- monoclinic ClFFe (space group P21): r2SCAN+U net moment 0.00 μB/formula unit
- monoclinic samarium manganese titanium oxide Sm2MnTiO6 (space group P21/c): HSE06 (remark: 4f moments left out) net moment 0.00 μB/formula unit
- tetragonal intermetallic HfMnRhIr (space group P-42m): SCAN+rVV10 (remark: another spin order may be lower) net moment 4.99 μB/formula unit
- tetragonal Ga2GeN4Zn (space group I-4): HSE06 net moment 0.00 μB/formula unit
- rhombohedral nickel platinum oxide NiPtO3 (space group R-3): r2SCAN+U net moment 0.00 μB/formula unit
- cubic CoSSb (space group P213): r²SCAN net moment 0.00 μB/formula unit
- tetragonal CuMgO4Si (space group P42/m): r2SCAN+U net moment 1.00 μB/formula unit
- orthorhombic yttrium platinum silicide Y2Pt3Si2 (space group Pbam): r²SCAN net moment 0.00 μB/formula unit
- cubic intermetallic BaSr3Pd (space group Pm-3m): r²SCAN net moment 0.36 μB/formula unit
- cubic intermetallic ThNiPb (space group F-43m): r²SCAN net moment 0.00 μB/formula unit
- orthorhombic F2MoNaO (space group Imma): r²SCAN net moment 0.00 μB/formula unit
- orthorhombic intermetallic Fe2CoNi (space group Pmmm): PBEsol net moment 7.05 μB/formula unit
- monoclinic Br2Te2Th (space group C2/m): r2SCAN+rVV10 net moment 0.00 μB/formula unit
- rhombohedral Mn3S3Se2Sn2 (space group R3m): PBEsol (remark: another spin order may be lower) net moment 13.14 μB/formula unit
- triclinic cadmium gallium chloride CdGaCl4 (space group P-1): rev-vdW-DF2 net moment 0.00 μB/formula unit
- rhombohedral silver scandium sulfide AgScS2 (space group R3m): r2SCAN+rVV10 net moment 0.00 μB/formula unit